DFT-PBEsol predicts that Cd2 Ge1 La1 Sn1 (No. 107) (using the LaAg$_2$SnGe cell parameters) has a resistivity times mean free path, ρλ (along c) of 8.556 10⁻¹⁶ Ω m².
DFT-PBEsol gives trigonal BaSi2 (P-3m1) (at 4 GPa) a resistivity times mean free path, ρλ (along c) of 23.85 10⁻¹⁶ Ω m².
DFT-r2SCAN gives Mo3 Ta1 Ti2 (No. 156) a resistivity times mean free path, ρλ (along c) of 8.225 10⁻¹⁶ Ω m².